DFT results

Within r2SCAN+rVV10 with HSE06 band edges, the OsP₂ (010)/AlP (111)A interface is found to have a valence offset (film less substrate) of -0.05 eV and a conduction offset (film less substrate) of -0.93 eV.
Within r2SCAN+rVV10 with HSE06 band edges, the MgSe (100)/Bi₂MoO₆ (100) interface is found to have a valence offset (film less substrate) of 1.91 eV and a conduction offset (film less substrate) of 1.40 eV.
Within r2SCAN+rVV10 with HSE06 band edges, the ZnTe (110)/BaSnO₃ (110) interface, coincidence cell 2 is found to have a valence offset (film less substrate) of 3.02 eV and a conduction offset (film less substrate) of 2.47 eV.
Within r2SCAN+rVV10 with HSE06 band edges, the ZnSe (110)/TiO₂ (112) (I4₁/amd) interface, coincidence cell 2 is found to have a valence offset (film less substrate) of 2.47 eV and a conduction offset (film less substrate) of 1.22 eV.
Within r2SCAN+rVV10 with HSE06 band edges, the rhombohedral MoS₂ (0001)/GeSb₂Te₄ (0001) interface is found to have a valence offset (film less substrate) of -0.96 eV.
the SrGeO₃ (100)/AgAlTe₂ (110) interface was studied in r2SCAN+rVV10 with HSE06 band edges, where its valence offset (film less substrate) equals -2.92 eV and its conduction offset (film less substrate) equals 0.39 eV.
Within r2SCAN+rVV10 with HSE06 band edges, the RuSb₂ (010)/ScNiSb (110) interface is found to have a valence offset (film less substrate) of -0.595 eV and a conduction offset (film less substrate) of -0.434 eV.
Fm-3m NaF(100) on P63mc MgTe(10-10) was studied in r2SCAN+rVV10 with HSE06 band edges, where its valence offset (film less substrate) equals -4.98 eV and its conduction offset (film less substrate) equals 0.741 eV.
Within r2SCAN+rVV10 with HSE06 band edges, P-421m BaSe3(101) on P63/mmc InSe(0001) is found to have a valence offset (film less substrate) of 0.51 eV and a conduction offset (film less substrate) of 1.24 eV.
the cubic CuI (100)/ZnTe (100) interface, coincidence cell 2 was studied in r2SCAN+rVV10 (remark: not checked against measurements), where its valence offset (film less substrate) equals 0.80 eV and its conduction offset (film less substrate) equals 0.75 eV.
Within r2SCAN+rVV10 with HSE06 band edges, the AlSb (111)B/B (101̄1) interface is found to have a valence offset (film less substrate) of 0.0200 eV and a conduction offset (film less substrate) of -0.479 eV.
the MnO₂ (100)/monoclinic Al₂O₃ (100) interface was studied in r2SCAN+rVV10 with HSE06 band edges, where its valence offset (film less substrate) equals 0.28 eV and its conduction offset (film less substrate) equals -4.59 eV.
the SiO₂ (100) (P4₁2₁2)/AlInAs₂ (112) [zincblende (110)] interface was studied in r2SCAN+rVV10 with HSE06 band edges, where its valence offset (film less substrate) equals -3.52 eV and its conduction offset (film less substrate) equals 2.63 eV.
F-43m BAs(110) on Pna21 ZnSiN2(010) was studied in r2SCAN+rVV10 with HSE06 band edges, where its valence offset (film less substrate) equals 2.29 eV and its conduction offset (film less substrate) equals -0.835 eV.
Within r2SCAN+rVV10 with HSE06 band edges, the CaS (100)/Li₂S (111) interface is found to have a valence offset (film less substrate) of 0.114 eV and a conduction offset (film less substrate) of -0.815 eV.
Within r2SCAN+rVV10 with HSE06 band edges, P4mm BaTiO3(100) on P63mc CdS(10-10) is found to have a valence offset (film less substrate) of -1.44 eV and a conduction offset (film less substrate) of -0.349 eV.